Computed values

r2SCAN+rVV10 predicts that C12H14Br2I4N2Pb (space group P2_1/c, monoclinic) has a cell volume V (70 atoms) of 1111 Å³.